Computed values

According to rVV10, InSnCrCl6 (P3) has a largest on-site spin moment of 2.706 μ_B.
According to DFT-r2SCAN, Gd3Au7Sn3 (P63/m) has a number of electrons in occupied 5s states per Sn atom of 1.5, an occupied Sn 5s band centre relative to EF of -7.58 eV, a number of electrons in occupied 5p states per Sn atom of 3.0 and an occupied Sn 5p band centre relative to EF of -3.15 eV.
At the r2SCAN+rVV10 level, LiZnI3 (P1) shows a ΔEf of -0.91 eV/atom.
According to DFT-r2SCAN, Na2BO2(OH) (Pnma) has an electron effective mass along the b axis of 0.42 m_0, an electron effective mass me* along the a direction of 0.58 m_0 and a conduction-band effective mass along c of 0.61 m_0.
At the r2SCAN+rVV10 with HSE06 band edges level, the WTe2/Mo0.75W0.25S2 vdW heterojunction (remark: this method failed a lab check: barrier for holes) shows a valence band offset (Mo0.75W0.25S2 relative to WTe2) of -1.36 eV.
At the DFT-r2SCAN level, Ca2Pd12P7 (P-3) shows an elastic stiffness C15 of 2.8 GPa.
According to DFT-r2SCAN, AgTaTeO6 (P-31c) has a phonon free energy Fph(50 K) of 66 meV atom⁻¹, a phonon free energy Fph(100 K) of 63 meV atom⁻¹, a phonon free energy Fph(200 K) of 50 meV atom⁻¹, a phonon free energy Fph(298 K) of 30 meV atom⁻¹, a phonon free energy Fph(600 K) of -66 meV atom⁻¹ and a phonon free energy Fph(1000 K) of -249 meV atom⁻¹.
At the DFT-r2SCAN level, Mg8TiSi3S16 (Pm) shows an average electron effective mass of 2.91 m_0.
According to DFT-r2SCAN, cubic RbBH4 (F-43m) has an energy above hull (E_hull) of 0.0 meV atom⁻¹, an E_coh per atom of 3.16 eV/atom and a density ρ of 2.00 g/cc. When RbBH4 (cubic, Fm-3m) is measured, the density is 1.92 g/cm³.
According to DFT-r2SCAN, CdZn4Se5 (I-4m2) (T/K = 300) has an intragranular κ_lat along the a axis (grain size 100 nm) of 4.8 W/m-K, a b-axis lattice thermal conductivity of a single 100 nm grain of 4.8 W/m-K and an intragrain lattice thermal conductivity along c for a grain size of 100 nm of 2.1 W/m-K.
At the PET-OMat-S (machine-learned potential) level, Sr2Ni3 (Immm) shows a lowest optical-branch frequency at the BZ center (negative for an imaginary mode) of 90.98 cm⁻¹.
According to DFT-r2SCAN, InAlO3 (R-3) has a lowest optical-branch frequency at the BZ center (negative for an imaginary mode) of 148.4 cm⁻¹, a direction-averaged lattice contribution to the thermal conductivity at room temperature of 13.35 W/m-K, a lattice thermal conductivity perpendicular to the c axis at room temperature of 12.72 W/m-K, a c-axis κ_lat at room temperature of 14.61 W/m-K and a Tr(κL)/3 at room temperature with zero isotopic mass variance of 13.37 W/m-K.
At the DFT (LDA) level, CoPd4 (I4/mmm) (spins parallel) shows a DOS within ~0.4 eV of EF of 1.345 states/eV per atom, a spin polarization near EF of -28.42 % and a largest on-site spin moment of 1.964 μ_B.
According to DFT-r2SCAN, ScPdGa (P-62m) has an atomic volume of 17.2 Å3/atom.
At the DFT-r2SCAN level, Nb2GaC (R3m) shows a Nb 4d partial density of states at the Fermi level per eV per Nb atom of 0.72, a Ga 4s partial density of states at the Fermi level per eV per Ga atom of 0.006, a Ga 4p partial density of states at the Fermi level per eV per Ga atom of 0.11 and a C 2p partial density of states at the Fermi level per eV per C atom of 0.060.
According to DFT-HSE06, WRuPtPd (Pmmm) (remark: without LO-TO splitting) has a highest-frequency Γ mode without LO–TO splitting of 212 cm⁻¹.